Calculated properties

Ta2Nb3Mo2 (space group R-3m, no. 166) by r2SCAN meta-GGA -> states at the Fermi level per eV per atom of its element (Ta 5d) 0.75, states at the Fermi level per eV per atom of its element (Nb 4d) 0.91, states at the Fermi level per eV per atom of its element (Mo 4d) 0.71
Sc2RhAg (space group P4/mmm, no. 123) by r2SCAN meta-GGA -> states at the Fermi level per eV per atom of its element (Sc 3d) 0.64, states at the Fermi level per eV per atom of its element (Rh 4d) 0.29, states at the Fermi level per eV per atom of its element (Ag 4d) 0.083
SrPtAuBi2 (space group P21/m, no. 11) by r2SCAN+rVV10 -> states at the Fermi level per eV per atom of its element (Sr 4d) 0.26, states at the Fermi level per eV per atom of its element (Pt 5d) 0.38, states at the Fermi level per eV per atom of its element (Au 5d) 0.077, states at the Fermi level per eV per atom of its element (Bi 6s) 0.038, states at the Fermi level per eV per atom of its element (Bi 6p) 0.47
Co2PdTa4S12 (space group C2/m, no. 12) by r2SCAN+rVV10 -> states at the Fermi level per eV per atom of its element (Co 3d) 0.043, states at the Fermi level per eV per atom of its element (Pd 4d) 0.004, states at the Fermi level per eV per atom of its element (Ta 5d) 0.048, states at the Fermi level per eV per atom of its element (S 3p) 0.022
Fe2AlGe (space group P4/mmm) by r2SCAN meta-GGA -> states at the Fermi level per eV per atom of its element (Fe 3d) 1.07, states at the Fermi level per eV per atom of its element (Al 3p) 0.12, states at the Fermi level per eV per atom of its element (Ge 4s) 0.007, states at the Fermi level per eV per atom of its element (Ge 4p) 0.13
SrAg2RhF8 (space group P2/m, no. 10) by r2SCAN meta-GGA -> states at the Fermi level per eV per atom of its element (Ag 4d) 0.75, states at the Fermi level per eV per atom of its element (Sr 4d) 0.008, states at the Fermi level per eV per atom of its element (Rh 4d) 1.56, states at the Fermi level per eV per atom of its element (F 2p) 0.15
MnGa3 (space group Pnma, no. 62) by r2SCAN meta-GGA -> states at the Fermi level per eV per atom of its element (Mn 3d) 0.69, states at the Fermi level per eV per atom of its element (Ga 4s) 0.033, states at the Fermi level per eV per atom of its element (Ga 4p) 0.16
Y6VO12 (space group R-3) by r2SCAN meta-GGA -> states at the Fermi level per eV per atom of its element (Y 4d) 0.044, states at the Fermi level per eV per atom of its element (V 3d) 0.025, states at the Fermi level per eV per atom of its element (O 2p) 0.67